Crystal, Space group, Theory, Result
trigonal SrAu2AgAl2, P-3m1, GGA-PBEsol, unit cell volume 124.0 Å³; number of formula units Z 1
rhombohedral ordered Ga0.5Al0.5BN2, R3m, mBEEF, unit cell volume (hexagonal axes) 199.9 Å³; number of atoms in the cell 24
trigonal magnesium tin nitride (MgSnN2), P3m1, LDA, unit cell volume 54.63 Å³; number of formula units Z 1
AlAs2GaN4, I-4, r²SCAN, unit cell volume 209.5 Å³; number of atoms in the cell 16
RhPt12In3, P4/mmm, r²SCAN, unit cell volume 254.2 Å³; number of atoms in the cell 16; volume per atom 15.89 Å³
Ca2HgBr6, C2/m, r²SCAN+D3(BJ)-ATM, unit cell volume 569.7 Å³; number of formula units Z 2; volume per atom 31.65 Å³
hexagonal LaNiP, P6_3/mmc, GGA-PBE, unit cell volume 230.0 Å³; number of atoms in the cell 12; volume per atom 19.17 Å³
orthorhombic Tl2CuNbS4, Fddd, r²SCAN+rVV10, unit cell volume (64 atoms) 1620 Å³
orthorhombic LaAgAu, Pnma, GGA-PBEsol, unit cell volume 278.0 Å³; number of formula units Z 4
monoclinic Rh(BF4)F2, C2/m, r²SCAN, unit cell volume 404.2 Å³; number of atoms in the cell 32; volume per atom 12.63 Å³
tetragonal HfSiGe2, P-4m2, GGA-PBEsol, unit cell volume (Z = 1) 97.88 Å³; volume per atom 24.47 Å³
rhombohedral Ga2Al2BP5, R3m, GFN1-xTB (tight binding), "unit cell volume (hexagonal axes, 30 atoms) 599.0 Å³; volume per atom 19.97 Å³"